First-principles data

With PBEsol+D3, we obtain for KCsMg$_{2}$As$_{2}$ in P4mm, tetragonal a cell volume of 168.2 Å³, a number of formula units Z of 1 and a volume per atom of 28.04 Å³.
With r2SCAN+D3, we obtain for ZrSb3 in P21/m a cell volume V of 1637 Å³, a number of atoms in the cell of 64 and a volume per atom of 25.58 Å³.
Calculations on Pt4In3Ga in I4/mmm with DFT-PBEsol yield a unit cell volume of 269.0 Å³ and a number of formula units Z of 2.
Calculations on RbIrSe$_{2}$ in R-3m, rhombohedral with DFT-HSE06 yield a unit cell volume (hexagonal axes, 12 atoms) of 287.9 Å³ and a volume per atom of 23.99 Å³.
With DFT-PBEsol, we obtain for BaPBr in Cc, monoclinic a unit cell volume of 379.2 Å³ and a number of atoms in the cell of 12.
Calculations on La2Bi2O4TeSe in Pm with SevenNet-0 (machine-learned potential) yield a cell volume V (10 atoms) of 222.3 Å³.
Calculations on ordered GaP$_{0.5}$Sb$_{0.5}$ in R3m, rhombohedral with PET-MAD-S 1.6 (machine-learned potential) yield a unit cell volume (hexagonal axes) of 293.1 Å³ and a number of atoms in the cell of 12.
With r2SCAN+SOC, we obtain for MoW6Al in R-3m a cell volume V (hexagonal axes, 24 atoms) of 376.9 Å³.
Calculations on A15 Nb$_{3}$Pb with LAK yield a unit cell volume of 160.6 Å³ and a number of atoms in the cell of 8.
With DFT-r2SCAN, we obtain for ZrMo$_{2}$O$_{6}$ in P2$_{1}$/c, monoclinic a unit cell volume (18 atoms) of 208.6 Å³.
With DFT-r2SCAN, we obtain for cesium hexafluorotantalate(V) (CsTaF$_{6}$) in R-3, rhombohedral a cell volume (hexagonal axes) of 435.8 Å³ and a number of atoms in the cell of 24.
Calculations on FeGa$_{4}$Al in I4/mcm, tetragonal with PET-OMat-S (machine-learned potential) yield a unit-cell volume (Z = 4) of 383.7 Å³ and a volume per atom of 15.99 Å³.